DFT results

compound	space group	theory	result
TiW2Ir9	P4/mmm	r²SCAN	interband ε2 at 0.5 eV 26; interband ε2 at 0.75 eV 36; interband ε2 at 1 eV 35; interband ε2 at 1.25 eV 44; interband ε2 at 1.5 eV 37; interband ε2 at 2 eV 50
ScInAl2	P4/mmm	r²SCAN	interband ε2 at 0.5 eV 5.4; interband ε2 at 0.75 eV 9.9; interband ε2 at 1 eV 15; interband ε2 at 1.25 eV 17; interband ε2 at 1.5 eV 28; interband ε2 at 2 eV 41
Tb2Ni2In	Cmmm	r²SCAN	interband ε2 at 0.5 eV 62; interband ε2 at 0.75 eV 48; interband ε2 at 1 eV 29; interband ε2 at 1.25 eV 24; interband ε2 at 1.5 eV 23; interband ε2 at 2 eV 16
Mg6Ag2In	Immm	r²SCAN	interband ε2 at 3 eV 4.7; interband ε2 at 5 eV 1.1
MnPt3	P63/mmc	r²SCAN	interband ε2 at 3 eV 18; interband ε2 at 5 eV 6.3
Y2HfPt2	P4/mbm	r²SCAN	interband ε2 at 3 eV 9.5; interband ε2 at 5 eV 8.8
Mg6Pd2Ga	Immm	r²SCAN	interband ε2 at 3 eV 6.5; interband ε2 at 5 eV 2.7
Sr3LaRh8	R3m	r²SCAN	interband ε2 at 3 eV 12; interband ε2 at 5 eV 6.9
Mg5ZnIn2	P63/mmc	r²SCAN	interband ε2 at 3 eV 8.4; interband ε2 at 5 eV 1.6
Sc4NiCu2Ag	R-3m	r²SCAN	interband ε2 at 3 eV 8.6; interband ε2 at 5 eV 7.1
CaPd2PtB	P4/mmm	r²SCAN	interband ε2 at 0.5 eV 34; interband ε2 at 0.75 eV 25; interband ε2 at 1 eV 14; interband ε2 at 1.25 eV 11; interband ε2 at 1.5 eV 15; interband ε2 at 2 eV 25
Eu3Cu2Zn2P4	P-3m1	r²SCAN	interband ε2 at 0.5 eV 17; interband ε2 at 0.75 eV 11; interband ε2 at 1 eV 6.7; interband ε2 at 1.25 eV 3.1; interband ε2 at 1.5 eV 1.4; interband ε2 at 2 eV 5.9
AuGeS	Amm2	r²SCAN	interband ε2 at 3 eV 9.1; interband ε2 at 5 eV 7.6
Pt3Cd	Cmmm	r²SCAN	interband ε2 at 3 eV 10; interband ε2 at 5 eV 5.2
Li2BaZn2Si2	R-3m	r²SCAN	interband ε2 at 3 eV 15; interband ε2 at 5 eV 7.9
Hf4NbIn3	P4/mmm	r²SCAN	interband ε2 at 0.5 eV 48; interband ε2 at 0.75 eV 46; interband ε2 at 1 eV 33; interband ε2 at 1.25 eV 30; interband ε2 at 1.5 eV 29; interband ε2 at 2 eV 23
Ba2YPd4Sn3	P-4m2	r²SCAN	interband ε2 at 0.5 eV 56; interband ε2 at 0.75 eV 35; interband ε2 at 1 eV 25; interband ε2 at 1.25 eV 24; interband ε2 at 1.5 eV 22; interband ε2 at 2 eV 9.5
CaHf2N3	P63/mmc	r²SCAN	interband ε2 at 3 eV 1.8; interband ε2 at 5 eV 4.7
Th6PSe3S2	C2/m	r²SCAN+rVV10	interband ε2 at 3 eV 2.8; interband ε2 at 5 eV 6.4
La2Pd4AgSi3	P-4m2	r²SCAN	interband ε2 at 3 eV 7.9; interband ε2 at 5 eV 6.9
Y4Mg3Ag	P4/mmm	r²SCAN	interband ε2 at 0.5 eV 50; interband ε2 at 0.75 eV 28; interband ε2 at 1 eV 22; interband ε2 at 1.25 eV 18; interband ε2 at 1.5 eV 18; interband ε2 at 2 eV 15
Mg5RhCu	Cmcm	r²SCAN	interband ε2 at 0.5 eV 83; interband ε2 at 0.75 eV 56; interband ε2 at 1 eV 32; interband ε2 at 1.25 eV 25; interband ε2 at 1.5 eV 15; interband ε2 at 2 eV 13
BaSrLa2Ir	P4/mmm	r²SCAN	interband ε2 at 3 eV 8.4; interband ε2 at 5 eV 3.7
HoBe13	Fm-3c	r²SCAN	interband ε2 at 3 eV 13; interband ε2 at 5 eV 12
YSc2Ni	Immm	r²SCAN	interband ε2 at 0.5 eV 49; interband ε2 at 0.75 eV 39; interband ε2 at 1 eV 23; interband ε2 at 1.25 eV 18; interband ε2 at 1.5 eV 16; interband ε2 at 2 eV 12
YNiRuGe2	I-4m2	r²SCAN	interband ε2 at 0.5 eV 47; interband ε2 at 0.75 eV 32; interband ε2 at 1 eV 33; interband ε2 at 1.25 eV 21; interband ε2 at 1.5 eV 22; interband ε2 at 2 eV 13
Mg2Rh5SnB2	P4/mbm	r²SCAN	interband ε2 at 3 eV 12; interband ε2 at 5 eV 7.1
Li3WRh4	I4/mmm	r²SCAN	interband ε2 at 0.5 eV 55; interband ε2 at 0.75 eV 78; interband ε2 at 1 eV 49; interband ε2 at 1.25 eV 38; interband ε2 at 1.5 eV 34; interband ε2 at 2 eV 31
CoPd3Al6	P3m1	r²SCAN	interband ε2 at 3 eV 8.9; interband ε2 at 5 eV 9.1
LaPt2Cu3	Cmmm	r²SCAN	interband ε2 at 3 eV 13; interband ε2 at 5 eV 6.6
Ni5Zn4In	P4/mmm	r²SCAN	interband ε2 at 0.5 eV 41; interband ε2 at 0.75 eV 28; interband ε2 at 1 eV 23; interband ε2 at 1.25 eV 20; interband ε2 at 1.5 eV 15; interband ε2 at 2 eV 11
BaLaAg4	Pmmm	r²SCAN	interband ε2 at 3 eV 5.6; interband ε2 at 5 eV 5.1